{"formula": "InSn₂Bi", "sg": "Pmmn", "xc": "r²SCAN+rVV10", "spin polarisation of the current, negative for the minority spin [%]": 0.00, "root-mean-square Fermi velocity [10⁵ m/s]": 11.35, "lowest plasma frequency of any direction [eV]": 6.89, "resistivity times mean free path [10⁻¹⁶ Ω m²]": 11.0, "resistivity times mean free path, along the best axis [10⁻¹⁶ Ω m²]": 9.8, "resistivity times mean free path, along the worst axis [10⁻¹⁶ Ω m²]": 12.9}
{"formula": "SrOsSi", "sg": "P4/nmm", "xc": "r2SCAN", "spin polarisation of the current, negative for the minority spin [%]": 0.00, "lowest plasma frequency of any direction [eV]": 0.68, "highest plasma frequency of any direction [eV]": 2.47, "resistivity times mean free path [10⁻¹⁶ Ω m²]": 40.5, "resistivity times mean free path, along the best axis [10⁻¹⁶ Ω m²]": 28.5, "resistivity times mean free path, along the worst axis [10⁻¹⁶ Ω m²]": 264.7}
{"formula": "Ni₂Ir", "sg": "Immm", "xc": "r2SCAN", "spin polarisation of the current, negative for the minority spin [%]": 25, "lowest plasma frequency of any direction [eV]": 4.57, "highest plasma frequency of any direction [eV]": 6.74, "resistivity times mean free path [10⁻¹⁶ Ω m²]": 7.9, "resistivity times mean free path, along the best axis [10⁻¹⁶ Ω m²]": 5.1, "resistivity times mean free path, along the worst axis [10⁻¹⁶ Ω m²]": 12.0}